| Formula | Space group | Method | Result |
|---|---|---|---|
| C9H8O | P21/c | r2SCAN+rVV10 | cell volume 663.8 Å³; number of atoms in the cell 72 |
| W3TeS5 | P-62m | r2SCAN+rVV10 | unit-cell volume (Z = 2) 352.1 Å³ |
| NaHg2AlS4 | #121 | PBEsol | volume of the unit cell (16 atoms) 381.5 Å³; volume per atom 23.84 Å³ |
| NdBiTe | P4/nmm | r2SCAN+rVV10 | volume of the conventional unit cell (6 atoms) 187.4 Å³ |
| MgZn2O3 | Cmc21 | PBEsol | unit cell volume (Z = 4) 284.6 Å³ |
| AgAuIn2 | #38 | PBEsol | cell volume 163.3 Å³; number of atoms in the cell 8 |
| Ir2TiGa | #139 | r2SCAN | conventional cell volume 114.5 Å³; number of formula units Z 2 |
| Y2Fe | #12 | r2SCAN | unit-cell volume 311.2 Å³; number of atoms in the cell 12 |
| hcp platinum | #194 | PET-MAD-S 1.6 (machine-learned potential) | volume of the unit cell (2 atoms) 31.06 Å³ |
| Cu3Au-type Ni3Mn | - | PBEsol | volume of the conventional unit cell (4 atoms) 43.04 Å³ |
| Pb2ZrSnO6 | #38 | LDA | cell volume (Z = 2) 272.3 Å³ |
| AgBiSnSe3 | #156 | r2SCAN+rVV10 | volume of the conventional unit cell 152.4 Å³; number of formula units Z 1 |